ZnBeCaAs2 (#156) by r2SCAN => total magnetic moment 0.00 μB/formula unit
BiAlAg2Co2 (#156) by PBE (remark: doubtful; another spin order may be lower) => total magnetic moment 2.32 μB/formula unit
In3Y7N2 (#65) by r2SCAN => total magnetic moment 0.00 μB/formula unit
AlNi2Dy2 (#71) by r2SCAN (remark: 4f moments left out) => total magnetic moment 0.00 μB/formula unit
TiPb3O5 (#59) by r2SCAN+rVV10 => total magnetic moment 0.00 μB/formula unit
NbTiY2Ge2 (#115) by r2SCAN+D3(BJ) (remark: other calculations of this phase find no net moment) => total magnetic moment 0.80 μB/formula unit
AlMgCsP2 (#66) by HSE06 => total magnetic moment 0.00 μB/formula unit
MoCaO3 (#62) by r2SCANh => total magnetic moment 0.00 μB/formula unit
NaVBr4 (P-1) by r2SCAN+U+rVV10 => total magnetic moment 2.00 μB/formula unit
Hf8CsN11 (#164) by r2SCAN => total magnetic moment 0.00 μB/formula unit
Pd2Te3 (R-3c) by r2SCAN => total magnetic moment 0.00 μB/formula unit
ilmenite-type sodium niobium oxide by HSE06+D3 => total magnetic moment 0.00 μB/formula unit